Computed values

- KAl2Br7 [P2_1/c, no. 14]: r²SCAN+rVV10 electric field gradient V_zz at K 0.90 ×10²¹ V/m², (V_xx − V_yy)/V_zz at the K site 0.99, absolute value of the nuclear quadrupole coupling constant of potassium 1.30 MHz, maximum potassium nuclear quadrupole resonance (NQR) frequency 0.752 MHz
- Fe3RhAs4 [Pm, no. 6]: r²SCAN electric field gradient V_zz at Rh 1.15 ×10²¹ V/m², (V_xx − V_yy)/V_zz at the Rh site 0.79
- LaPd5 [P6/mmm, no. 191]: r²SCAN electric field gradient V_zz at La 10.2 ×10²¹ V/m², (V_xx − V_yy)/V_zz at the La site 0.00, absolute value of the nuclear quadrupole coupling constant of lanthanum 51.0 MHz, maximum lanthanum nuclear quadrupole resonance (NQR) frequency 10.9 MHz
- Hg2TcF5 [C2/m, no. 12]: r²SCAN+rVV10 electric field gradient V_zz at Tc 15.3 ×10²¹ V/m², (V_xx − V_yy)/V_zz at the Tc site 0.69, absolute value of the nuclear quadrupole coupling constant of technetium 47.8 MHz, maximum technetium nuclear quadrupole resonance (NQR) frequency 7.65 MHz
- La5ZnGa4 [P4/mmm]: r²SCAN electric field gradient V_zz at Zn 1.31 ×10²¹ V/m², (V_xx − V_yy)/V_zz at the Zn site 0.00, absolute value of the nuclear quadrupole coupling constant of zinc 3.86 MHz, maximum zinc nuclear quadrupole resonance (NQR) frequency 1.16 MHz
- CuMgO2 [Cmme, no. 67]: r²SCAN electric field gradient V_zz at Cu -9.55 ×10²¹ V/m², (V_xx − V_yy)/V_zz at the Cu site 0.06, absolute value of the nuclear quadrupole coupling constant of copper 50.8 MHz, maximum copper nuclear quadrupole resonance (NQR) frequency 25.4 MHz, electric field gradient V_zz at Mg -1.39 ×10²¹ V/m², (V_xx − V_yy)/V_zz at the Mg site 0.08
- NiRuRh2 [Pmmm, no. 47]: r²SCAN electric field gradient V_zz at Ni 2.85 ×10²¹ V/m², (V_xx − V_yy)/V_zz at the Ni site 0.56, absolute value of the nuclear quadrupole coupling constant of nickel 11.1 MHz, maximum nickel nuclear quadrupole resonance (NQR) frequency 5.86 MHz, electric field gradient V_zz at Ru 1.19 ×10²¹ V/m², (V_xx − V_yy)/V_zz at the Ru site 0.35
- NaLiAc2Te4 [P2/m]: r²SCAN+rVV10 electric field gradient V_zz at Na 0.116 ×10²¹ V/m², (V_xx − V_yy)/V_zz at the Na site 0.13, absolute value of the nuclear quadrupole coupling constant of sodium 0.291 MHz, maximum sodium nuclear quadrupole resonance (NQR) frequency 0.146 MHz, electric field gradient V_zz at Li 0.012 ×10²¹ V/m², (V_xx − V_yy)/V_zz at the Li site 0.11
- Bi(SeO3)Br [P2_12_12_1, no. 19]: r²SCAN electric field gradient V_zz at Br -17.7 ×10²¹ V/m², (V_xx − V_yy)/V_zz at the Br site 0.62, absolute value of the nuclear quadrupole coupling constant of bromine 132 MHz, maximum bromine nuclear quadrupole resonance (NQR) frequency 70.1 MHz
- (NH4)2PO3F·H2O [P2_1/c, no. 14]: r²SCAN+rVV10 electric field gradient V_zz at P 8.23 ×10²¹ V/m², (V_xx − V_yy)/V_zz at the P site 0.05, electric field gradient V_zz at F 16.1 ×10²¹ V/m², (V_xx − V_yy)/V_zz at the F site 0.01
- HfPd5Si [P4/mmm, no. 123]: r²SCAN electric field gradient V_zz at Hf -0.19 ×10²¹ V/m², (V_xx − V_yy)/V_zz at the Hf site 0.00, absolute value of the nuclear quadrupole coupling constant of hafnium 15.5 MHz, maximum hafnium nuclear quadrupole resonance (NQR) frequency 3.33 MHz, electric field gradient V_zz at Si 0.67 ×10²¹ V/m², (V_xx − V_yy)/V_zz at the Si site 0.00
- ordered SrSn0.5Ge0.5 [P2_1/m, no. 11]: r²SCAN electric field gradient V_zz at Sn -21.2 ×10²¹ V/m², (V_xx − V_yy)/V_zz at the Sn site 0.66, electric field gradient V_zz at Ge -11.5 ×10²¹ V/m², (V_xx − V_yy)/V_zz at the Ge site 0.47, absolute value of the nuclear quadrupole coupling constant of germanium 54.4 MHz, maximum germanium nuclear quadrupole resonance (NQR) frequency 8.91 MHz
- La5Co2Zn [I4/mcm, no. 140]: r²SCAN electric field gradient V_zz at Co 3.46 ×10²¹ V/m², (V_xx − V_yy)/V_zz at the Co site 0.15, absolute value of the nuclear quadrupole coupling constant of cobalt 35.2 MHz, maximum cobalt nuclear quadrupole resonance (NQR) frequency 7.52 MHz
- Zr6PdZn [Pm-3]: r²SCAN electric field gradient V_zz at Zr 13.3 ×10²¹ V/m², (V_xx − V_yy)/V_zz at the Zr site 0.25, absolute value of the nuclear quadrupole coupling constant of zirconium 56.8 MHz, maximum zirconium nuclear quadrupole resonance (NQR) frequency 16.8 MHz, electric field gradient V_zz at Pd 0.00 ×10²¹ V/m², electric field gradient V_zz at Zn 0.00 ×10²¹ V/m²
- Tutton salt Rb2Mg(SO4)2·6H2O: r²SCAN electric field gradient V_zz at Rb 1.39 ×10²¹ V/m², (V_xx − V_yy)/V_zz at the Rb site 0.94, absolute value of the nuclear quadrupole coupling constant of rubidium 4.49 MHz, maximum rubidium nuclear quadrupole resonance (NQR) frequency 2.55 MHz, electric field gradient V_zz at Mg -0.97 ×10²¹ V/m², (V_xx − V_yy)/V_zz at the Mg site 0.50
- Ca3BiP [P4/mbm, no. 127]: r²SCAN+rVV10 electric field gradient V_zz at Bi 21.8 ×10²¹ V/m², (V_xx − V_yy)/V_zz at the Bi site 0.08, absolute value of the nuclear quadrupole coupling constant of bismuth 223 MHz, maximum bismuth nuclear quadrupole resonance (NQR) frequency 37.1 MHz, electric field gradient V_zz at P -0.56 ×10²¹ V/m², (V_xx − V_yy)/V_zz at the P site 0.00
- Ca3PdAg3 [C2/m]: r²SCAN electric field gradient V_zz at Pd -5.64 ×10²¹ V/m², (V_xx − V_yy)/V_zz at the Pd site 0.56, absolute value of the nuclear quadrupole coupling constant of palladium 89.9 MHz, maximum palladium nuclear quadrupole resonance (NQR) frequency 25.6 MHz
- Y2InGa2 [P4/mbm, no. 127]: r²SCAN electric field gradient V_zz at Ga -7.86 ×10²¹ V/m², (V_xx − V_yy)/V_zz at the Ga site 0.83, absolute value of the nuclear quadrupole coupling constant of gallium 32.5 MHz, maximum gallium nuclear quadrupole resonance (NQR) frequency 18.0 MHz
- C11H15N5O3S [P2_1, no. 4]: r²SCAN+rVV10 electric field gradient V_zz at S -21.2 ×10²¹ V/m², (V_xx − V_yy)/V_zz at the S site 0.88, absolute value of the nuclear quadrupole coupling constant of sulfur 35.6 MHz, maximum sulfur nuclear quadrupole resonance (NQR) frequency 19.9 MHz
- Hf4Ru5Sn [P4/mmm, no. 123]: r²SCAN electric field gradient V_zz at Sn -7.86 ×10²¹ V/m², (V_xx − V_yy)/V_zz at the Sn site 0.00
- La2CrNpS6 [P21/c]: r²SCAN electric field gradient V_zz at La -9.34 ×10²¹ V/m², (V_xx − V_yy)/V_zz at the La site 0.29, absolute value of the nuclear quadrupole coupling constant of lanthanum 46.5 MHz, maximum lanthanum nuclear quadrupole resonance (NQR) frequency 9.89 MHz, electric field gradient V_zz at Cr 1.61 ×10²¹ V/m², (V_xx − V_yy)/V_zz at the Cr site 0.40
- C15H6BrNO3 [P-1]: r²SCAN+rVV10 electric field gradient V_zz at N -7.71 ×10²¹ V/m², (V_xx − V_yy)/V_zz at the N site 0.11, absolute value of the nuclear quadrupole coupling constant of nitrogen 3.81 MHz, maximum nitrogen nuclear quadrupole resonance (NQR) frequency 2.96 MHz, electric field gradient V_zz at Br 78.1 ×10²¹ V/m², (V_xx − V_yy)/V_zz at the Br site 0.15
- ScBe13 [Fm-3c, no. 226]: r²SCAN electric field gradient V_zz at Sc 0.00 ×10²¹ V/m²
- Ba2Pt6SnSi [C2/m]: r²SCAN electric field gradient V_zz at Si -3.31 ×10²¹ V/m², (V_xx − V_yy)/V_zz at the Si site 0.32
- LuNi2B2 [C2/c, no. 15]: r²SCAN electric field gradient V_zz at Lu 14.8 ×10²¹ V/m², (V_xx − V_yy)/V_zz at the Lu site 0.01, absolute value of the nuclear quadrupole coupling constant of lutetium 1251 MHz, maximum lutetium nuclear quadrupole resonance (NQR) frequency 268 MHz, electric field gradient V_zz at Ni 2.52 ×10²¹ V/m², (V_xx − V_yy)/V_zz at the Ni site 0.87
- SrGe2P2 [P4_2mc, no. 105]: r²SCAN electric field gradient V_zz at P -7.73 ×10²¹ V/m², (V_xx − V_yy)/V_zz at the P site 0.60
- KAuI2 [R-3m, no. 166]: r²SCAN+rVV10 electric field gradient V_zz at K 0.45 ×10²¹ V/m², (V_xx − V_yy)/V_zz at the K site 0.00, absolute value of the nuclear quadrupole coupling constant of potassium 0.650 MHz, maximum potassium nuclear quadrupole resonance (NQR) frequency 0.325 MHz, electric field gradient V_zz at I 48.3 ×10²¹ V/m², (V_xx − V_yy)/V_zz at the I site 0.00
- Ca2Pd2Au5In [P4/mbm, no. 127]: r²SCAN electric field gradient V_zz at Ca -2.30 ×10²¹ V/m², (V_xx − V_yy)/V_zz at the Ca site 0.71, absolute value of the nuclear quadrupole coupling constant of calcium 2.27 MHz, maximum calcium nuclear quadrupole resonance (NQR) frequency 0.460 MHz, electric field gradient V_zz at Pd -7.59 ×10²¹ V/m², (V_xx − V_yy)/V_zz at the Pd site 0.64
- SrNiPt2Ga4 [R-3m, no. 166]: r²SCAN electric field gradient V_zz at Sr 0.99 ×10²¹ V/m², (V_xx − V_yy)/V_zz at the Sr site 0.00, absolute value of the nuclear quadrupole coupling constant of strontium 7.34 MHz, maximum strontium nuclear quadrupole resonance (NQR) frequency 1.22 MHz, electric field gradient V_zz at Ni 0.54 ×10²¹ V/m², (V_xx − V_yy)/V_zz at the Ni site 0.00
- Cs2CeI4Br2 [C2/m, no. 12]: r²SCAN+rVV10 electric field gradient V_zz at Cs -1.46 ×10²¹ V/m², (V_xx − V_yy)/V_zz at the Cs site 0.25, absolute value of the nuclear quadrupole coupling constant of cesium 0.121 MHz, maximum cesium nuclear quadrupole resonance (NQR) frequency 0.026 MHz, electric field gradient V_zz at Ce -6.89 ×10²¹ V/m², (V_xx − V_yy)/V_zz at the Ce site 0.29
- La2TaIr4Ge3 [P-4m2, no. 115]: r²SCAN electric field gradient V_zz at La 5.70 ×10²¹ V/m², absolute value of the nuclear quadrupole coupling constant of lanthanum 28.4 MHz, maximum lanthanum nuclear quadrupole resonance (NQR) frequency 6.07 MHz, electric field gradient V_zz at Ta 7.67 ×10²¹ V/m², (V_xx − V_yy)/V_zz at the Ta site 0.00
- InAl2SnS6 [C2/c]: r²SCAN electric field gradient V_zz at In -8.88 ×10²¹ V/m², (V_xx − V_yy)/V_zz at the In site 0.28, absolute value of the nuclear quadrupole coupling constant of indium 166 MHz, maximum indium nuclear quadrupole resonance (NQR) frequency 27.4 MHz, electric field gradient V_zz at Al -0.54 ×10²¹ V/m², (V_xx − V_yy)/V_zz at the Al site 0.91